{"compound": "MnPt5Fe2", "space_group": "I4/mmm, #139", "method": "HSEsol", "remark": "not the ground state", "net magnetic moment [μB per formula unit]": 12.81}
{"compound": "Mn3CoNi2", "space_group": "P4/mmm, #123", "method": "r2SCAN meta-GGA", "net magnetic moment [μB per formula unit]": 14.00}